Calculated properties

Ni5(SeO3)4Cl2 [P-1]
functional: r²SCAN+U
energy above hull (E_hull): 0.0 meV/atom
volumetric mass density: 4.35 g/cm³

thallium zirconium fluoride (Tl3ZrF7) [R3m, rhombohedral]
functional: DFT-r2SCAN
energy above hull (E_hull): 5 meV/atom
cohesive energy: 4.57 eV per atom
volumetric mass density: 6.69 g/cm³
heat of formation with spin-orbit effects included: -2.870 eV per atom